Task: estimate the r2SCAN result for trigonal CaY$_{2}$S$_{3}$ in P$\bar{3}$m1, trigonal.
Answer: Ca-site V$_{zz}$ -0.14 ×10²¹ V/m², η of the EFG at Ca 0.00, absolute value of the nuclear quadrupole coupling constant of calcium 0.136 MHz, highest nuclear quadrupole resonance frequency of calcium 0.029 MHz, Y-site V$_{zz}$ 0.11 ×10²¹ V/m² and η of the EFG at Y 0.00

Q: What does r2SCAN+U give for trigonal KCe$_{2}$I$_{6}$ in P$\bar{3}$1m, trigonal?
A: The DOS effective mass m$_{d}$* of the conduction band is 11 m_e, the effective conduction band density of states (300 K) is 8.8e+20 cm⁻³, the ΔE to next CB (same spin) is 0.00 eV, the valence-band density-of-states effective mass is 15 m_e, the effective density of states in the valence band at room temperature is 1.5e+21 cm⁻³ and the valence-band separation E$_{v1}$ − E$_{v2}$ within the VBM spin channel is 0.00 eV.

Q: What does r2SCAN+rVV10 give for orthorhombic Ba$_{2}$InSb$_{2}$ in Cmc2$_{1}$, orthorhombic?
A: The maximum ρλ over the transport axes is 143 ×10⁻¹⁶ Ω m².

Task: estimate the r2SCAN result for monoclinic LaAs$_{5}$ in P2$_{1}$/m, monoclinic.
Answer: calculated band gap 0.06 eV

Task: estimate the r2SCAN result for cubic Yb$_{2}$Ni$_{21}$B$_{6}$ in Fm$\bar{3}$m, cubic.
Answer: calculated band gap 0.00 eV

Q: What does r2SCAN give for cubic CaPt$_{4}$Au in F$\bar{4}$3m, cubic?
A: The E$_{f}$ is -0.53 eV per atom.

Q: What does PBEsol give for the (010) surface of Cd5S2SeTe2 in Cm (4.3 Å film)?
A: The E$_{vac}$ − E$_{VBM}$ is 5.66 eV.

Task: estimate the r2SCAN result for tetragonal Sc$_{5}$Mg$_{4}$Pt$_{4}$ in I4/m, tetragonal.
Answer: unscreened intraband plasma energy 2.72 eV, smallest eigenvalue of the unscreened plasma frequency tensor 2.47 eV, ħω of the lowest plasmon 12.33 eV, −ε′/ε″ (633 nm) 0.30, opaque-surface solar absorptance α$_{sol}$ 41 % and VLT (10 nm film) 30 %

Task: estimate the r2SCAN result for rubidium potassium iridium hydride (RbK₂IrH₆) in Fm3̄m.
Answer: CBM effective mass 0.52 m_e

Q: What does r2SCAN give for cubic ScHfCo$_{4}$ in F$\bar{4}$3m, cubic?
A: The magnetization M is 0.69 μB per atom.

Q: What does r2SCAN+SOC give for electrons in TaAs in I41md (remark: The undoped crystal's own electrons and holes change the coefficient by 10 μV/K or more up to 10²⁰ per cm³ at 300 K, up to 10²⁰ at 600 K and up to 10²¹ at 900 K, and the second set's often at heavier doping and lower temperature too. Those values, of which some even have their sign reversed, hang on the overlap, and on giving electrons and holes the same relaxation time. r2SCAN can close a real gap. HSE06 gives these bands no gap)?
A: The thermopower S with 1e+18 carriers/cm³ at 600 K is -17 μV/K, the thermopower S with 1e+19 carriers/cm³ at 600 K is -22 μV/K, the thermopower S with 1e+20 carriers/cm³ at 600 K is -67 μV/K and the thermopower S with 1e+21 carriers/cm³ at 600 K is -107 μV/K.

Task: estimate the r2SCAN result for dhcp Pd in P63/mmc.
Answer: energy relative to the face-centred cubic (fcc) structure 15.15 meV atom⁻¹

Q: What does BEEF-vdW give for neutral Au$_{\mathrm{Zn}}$ (8-fold site) in trigonal La$_{2}$Au$_{3}$Zn$_{6}$ in P31m, trigonal (33-atom cell, from the pure elements) (remark: doubtful: it includes the strain energy of another functional's geometry)?
A: The energy of formation is -0.31 eV.

Q: What does r2SCAN+SOC give for conduction electrons in tetragonal Ca$_{4}$MgF$_{10}$ in I4/m, tetragonal?
A: The maximum PF/τ at room temperature is 3.1 ×10¹⁰ W/(m K² s), the maximum PF/τ at 600 K is 8.7 ×10¹⁰ W/(m K² s) and the maximum PF/τ at 900 K is 15 ×10¹⁰ W/(m K² s).

Q: What does r2SCAN+rVV10 give for monoclinic Cs$_{2}$Hg$_{3}$Cl$_{8}$ in C2/m, monoclinic?
A: The E$_{f}$ is -1.30 eV per atom.

Task: estimate the r2SCAN's bands fitted to HSE06's (with spin-orbit coupling) result for cubic LuAuSi in F$\bar{4}$3m, cubic (temperature: 300, bands: hse06, carriers: holes, doping: 19).
Answer: band-gap energy of the bands employed, from HSE06 with spin-orbit coupling (SOC) 0.27 eV

Task: estimate the HSE06 result for rhombohedral Cu$_{3}$ScSe$_{3}$ in R$\bar{3}$, rhombohedral.
Answer: calculated band gap 1.65 eV

Q: What does r2SCAN give for tetragonal Sc$_{5}$Zn$_{3}$ in P4/mmm, tetragonal?
A: The C$_{11}$ is 114 GPa, the C$_{12}$ is 50.2 GPa, the C$_{13}$ is 55.3 GPa, the C$_{33}$ is 98.6 GPa, the C$_{44}$ is 68.8 GPa and the C$_{66}$ is 54.4 GPa.

Q: What does r2SCAN+rVV10 give for MgAu2F8 in C2/m?
A: The monolayer thickness excluding van der Waals radii is 2.91 angstrom, the layer-to-layer distance in the crystal is 5.19 angstrom and the minimum interlayer atom–atom distance is 2.60 angstrom.

Q: What does r2SCAN give for hR6-CaSi$_{2}$?
A: The average vibrational frequency of the calcium atoms is 171 cm^-1 and the average vibrational frequency of the silicon atoms is 283 cm^-1.

Task: estimate the r2SCAN result for rhombohedral Ba$_{6}$Ca in R$\bar{3}$m, rhombohedral.
Answer: shear modulus of elasticity 6.4 GPa, E 15.6 GPa, transverse contraction ratio 0.22, mass density 3.31 g/cc, K 9.2 GPa and elastic anisotropy index Aᵁ 1.6

Q: What does r2SCAN give for monoclinic Gd$_{5}$Ru$_{2}$O$_{12}$ in C2/m, monoclinic (at 600 K)?
A: The lattice heat conductivity is 4.7 W/m-K, the phonon thermal conductivity of the isotopically pure crystal is 4.8 W/m-K, the lattice thermal conductivity including grain-boundary scattering (100 nm grains) is 3.5 W/m-K, the lattice component of thermal diffusivity is 1.7 mm²/s, the ρc_v is 2.86 MJ/(m³ K) and the heat-capacity-weighted anharmonic linewidth (% of frequency) is 2.9.

Task: estimate the r2SCAN+rVV10 result for Pnma Ni2Si(001) on P2/c NiWO4(120).
Answer: shortest film–substrate distance 1.66 angstrom and interface dipole potential -0.00353 eV

Task: estimate the r2SCAN result for tetragonal Sr$_{2}$CuMnO$_{3}$S in P4/nmm, tetragonal.
Answer: DOS(E$_{F}$) 0.13 per eV per atom